Formula  Theory  Remark  Result
amorphous Pd80Si20  r²SCAN  a learned potential made the glass  harmonic lattice specific heat C_V at 100 K 0.179 kJ/(kg K); harmonic lattice specific heat C_V at 150 K 0.220 kJ/(kg K); harmonic lattice specific heat C_V at 200 K 0.240 kJ/(kg K); harmonic lattice specific heat C_V at 250 K 0.251 kJ/(kg K); harmonic lattice specific heat C_V at room temperature 0.258 kJ/(kg K); harmonic lattice specific heat C_V at 400 K 0.265 kJ/(kg K)
Ta51Ni49 amorphous alloy (at.%)  r²SCAN  a learned potential made the glass  harmonic lattice specific heat C_V at 100 K 0.136 kJ/(kg K); harmonic lattice specific heat C_V at 150 K 0.168 kJ/(kg K); harmonic lattice specific heat C_V at 200 K 0.183 kJ/(kg K); harmonic lattice specific heat C_V at 250 K 0.191 kJ/(kg K); harmonic lattice specific heat C_V at room temperature 0.195 kJ/(kg K); harmonic lattice specific heat C_V at 400 K 0.200 kJ/(kg K)
a-B55C28H17 (density 2.052 g/cm³)  r2SCAN+rVV10  a learned potential made the glass  harmonic lattice specific heat C_V at 500 K 1.73 kJ/(kg K); harmonic lattice specific heat C_V at 600 K 1.91 kJ/(kg K)
a-Al2O3–TiO2–HfO2 (62.6 mol% Al2O3, 22.8 mol% TiO2, 14.6 mol% HfO2)  r2SCAN+rVV10  a learned potential made the glass  harmonic lattice specific heat C_V at 500 K 0.794 kJ/(kg K); harmonic lattice specific heat C_V at 600 K 0.834 kJ/(kg K)
amorphous Hf57Ti23Mg20 oxide  r2SCAN+rVV10  a learned potential made the glass  harmonic lattice specific heat C_V at 100 K 0.139 kJ/(kg K); harmonic lattice specific heat C_V at 150 K 0.215 kJ/(kg K); harmonic lattice specific heat C_V at 200 K 0.276 kJ/(kg K); harmonic lattice specific heat C_V at 250 K 0.322 kJ/(kg K); harmonic lattice specific heat C_V at room temperature 0.355 kJ/(kg K); harmonic lattice specific heat C_V at 400 K 0.398 kJ/(kg K)
W56Co39Si5 amorphous alloy (at.%)  r²SCAN  a learned potential made the glass; some cells are partly ordered  harmonic lattice specific heat C_V at 500 K 0.191 kJ/(kg K); harmonic lattice specific heat C_V at 600 K 0.192 kJ/(kg K)
a-ZrO2–SiO2–Y2O3 (64.2 mol% ZrO2, 30.5 mol% SiO2, 5.3 mol% Y2O3)  r2SCAN+rVV10  a learned potential made the glass  harmonic lattice specific heat C_V at 500 K 0.612 kJ/(kg K); harmonic lattice specific heat C_V at 600 K 0.637 kJ/(kg K)
Ni50W24Ta14B12 amorphous alloy (at.%)  r²SCAN  a learned potential made the glass  harmonic lattice specific heat C_V at 500 K 0.239 kJ/(kg K); harmonic lattice specific heat C_V at 600 K 0.242 kJ/(kg K)
amorphous Hf87Zr13 oxynitride with 6% N  r2SCAN+rVV10  a learned potential made the glass  harmonic lattice specific heat C_V at 500 K 0.331 kJ/(kg K); harmonic lattice specific heat C_V at 600 K 0.342 kJ/(kg K)
a-Al2O3–ZrO2–HfO2 (43.9 mol% Al2O3, 44.6 mol% ZrO2, 11.5 mol% HfO2)  r2SCAN+rVV10  a learned potential made the glass  harmonic lattice specific heat C_V at 100 K 0.177 kJ/(kg K); harmonic lattice specific heat C_V at 150 K 0.295 kJ/(kg K); harmonic lattice specific heat C_V at 200 K 0.396 kJ/(kg K); harmonic lattice specific heat C_V at 250 K 0.476 kJ/(kg K); harmonic lattice specific heat C_V at room temperature 0.538 kJ/(kg K); harmonic lattice specific heat C_V at 400 K 0.619 kJ/(kg K)
a-SiO2–SrO–Al2O3 (63 mol% SiO2, 26.5 mol% SrO, 10.5 mol% Al2O3)  r2SCAN+rVV10  a learned potential made the glass  harmonic lattice specific heat C_V at 500 K 0.788 kJ/(kg K); harmonic lattice specific heat C_V at 600 K 0.832 kJ/(kg K)
a-SiO2–B2O3–ZnO (70.8 mol% SiO2, 12.4 mol% B2O3, 16.9 mol% ZnO)  r2SCAN+rVV10  a learned potential made the glass  harmonic lattice specific heat C_V at 100 K 0.273 kJ/(kg K); harmonic lattice specific heat C_V at 150 K 0.408 kJ/(kg K); harmonic lattice specific heat C_V at 200 K 0.523 kJ/(kg K); harmonic lattice specific heat C_V at 250 K 0.620 kJ/(kg K); harmonic lattice specific heat C_V at room temperature 0.703 kJ/(kg K); harmonic lattice specific heat C_V at 400 K 0.831 kJ/(kg K)
amorphous B68Y17P15 oxide  r2SCAN+rVV10  a learned potential made the glass  harmonic lattice specific heat C_V at 100 K 0.273 kJ/(kg K); harmonic lattice specific heat C_V at 150 K 0.403 kJ/(kg K); harmonic lattice specific heat C_V at 200 K 0.514 kJ/(kg K); harmonic lattice specific heat C_V at 250 K 0.610 kJ/(kg K); harmonic lattice specific heat C_V at room temperature 0.693 kJ/(kg K); harmonic lattice specific heat C_V at 400 K 0.825 kJ/(kg K)
a-SiO2–P2O5 (91.9 mol% SiO2, 8.1 mol% P2O5)  r2SCAN+rVV10  a learned potential made the glass; the cells have voids  harmonic lattice specific heat C_V at 100 K 0.260 kJ/(kg K); harmonic lattice specific heat C_V at 150 K 0.408 kJ/(kg K); harmonic lattice specific heat C_V at 200 K 0.533 kJ/(kg K); harmonic lattice specific heat C_V at 250 K 0.640 kJ/(kg K); harmonic lattice specific heat C_V at room temperature 0.730 kJ/(kg K); harmonic lattice specific heat C_V at 400 K 0.869 kJ/(kg K)
amorphous Hf57Al43 oxide  r2SCAN+rVV10  a learned potential made the glass  harmonic lattice specific heat C_V at 100 K 0.128 kJ/(kg K); harmonic lattice specific heat C_V at 150 K 0.202 kJ/(kg K); harmonic lattice specific heat C_V at 200 K 0.264 kJ/(kg K); harmonic lattice specific heat C_V at 250 K 0.312 kJ/(kg K); harmonic lattice specific heat C_V at room temperature 0.349 kJ/(kg K); harmonic lattice specific heat C_V at 400 K 0.398 kJ/(kg K)
a-HfO2–SiO2 (72 mol% HfO2, 28 mol% SiO2)  r2SCAN+rVV10  a learned potential made the glass  harmonic lattice specific heat C_V at 100 K 0.129 kJ/(kg K); harmonic lattice specific heat C_V at 150 K 0.193 kJ/(kg K); harmonic lattice specific heat C_V at 200 K 0.244 kJ/(kg K); harmonic lattice specific heat C_V at 250 K 0.284 kJ/(kg K); harmonic lattice specific heat C_V at room temperature 0.315 kJ/(kg K); harmonic lattice specific heat C_V at 400 K 0.357 kJ/(kg K)
a-Ge35As30S35 (at.%)  r2SCAN+rVV10  a learned potential made the glass  harmonic lattice specific heat C_V at 500 K 0.409 kJ/(kg K); harmonic lattice specific heat C_V at 600 K 0.413 kJ/(kg K)
a-Ge35Te30S35 (at.%)  r2SCAN+rVV10  a learned potential made the glass  harmonic lattice specific heat C_V at 500 K 0.323 kJ/(kg K); harmonic lattice specific heat C_V at 600 K 0.326 kJ/(kg K)
a-SiO2–SrO–Al2O3 (63.9 mol% SiO2, 33 mol% SrO, 3.1 mol% Al2O3)  r2SCAN+rVV10  a learned potential made the glass  harmonic lattice specific heat C_V at 100 K 0.253 kJ/(kg K); harmonic lattice specific heat C_V at 150 K 0.367 kJ/(kg K); harmonic lattice specific heat C_V at 200 K 0.458 kJ/(kg K); harmonic lattice specific heat C_V at 250 K 0.531 kJ/(kg K); harmonic lattice specific heat C_V at room temperature 0.592 kJ/(kg K); harmonic lattice specific heat C_V at 400 K 0.681 kJ/(kg K)
amorphous Fe73Hf15Si12  r²SCAN  a learned potential made the glass; some cells are partly ordered  harmonic lattice specific heat C_V at 500 K 0.341 kJ/(kg K); harmonic lattice specific heat C_V at 600 K 0.344 kJ/(kg K)
a-ZnO–Ga2O3–SiO2 (64.2 mol% ZnO, 23.5 mol% Ga2O3, 12.3 mol% SiO2)  r2SCAN+rVV10  a learned potential made the glass  harmonic lattice specific heat C_V at 100 K 0.229 kJ/(kg K); harmonic lattice specific heat C_V at 150 K 0.329 kJ/(kg K); harmonic lattice specific heat C_V at 200 K 0.407 kJ/(kg K); harmonic lattice specific heat C_V at 250 K 0.466 kJ/(kg K); harmonic lattice specific heat C_V at room temperature 0.510 kJ/(kg K); harmonic lattice specific heat C_V at 400 K 0.568 kJ/(kg K)
a-ZnO–SiO2–WO3 (58 mol% ZnO, 30 mol% SiO2, 12 mol% WO3)  r2SCAN+rVV10  a learned potential made the glass  harmonic lattice specific heat C_V at 100 K 0.221 kJ/(kg K); harmonic lattice specific heat C_V at 150 K 0.314 kJ/(kg K); harmonic lattice specific heat C_V at 200 K 0.385 kJ/(kg K); harmonic lattice specific heat C_V at 250 K 0.440 kJ/(kg K); harmonic lattice specific heat C_V at room temperature 0.484 kJ/(kg K); harmonic lattice specific heat C_V at 400 K 0.545 kJ/(kg K)
a-Ga2O3–SnO2 (77 mol% Ga2O3, 23 mol% SnO2)  r2SCAN+rVV10  a learned potential made the glass  harmonic lattice specific heat C_V at 500 K 0.559 kJ/(kg K); harmonic lattice specific heat C_V at 600 K 0.579 kJ/(kg K)
a-Ge18As42Te40 (at.%)  r2SCAN+rVV10  a learned potential made the glass  harmonic lattice specific heat C_V at 500 K 0.257 kJ/(kg K); harmonic lattice specific heat C_V at 600 K 0.258 kJ/(kg K)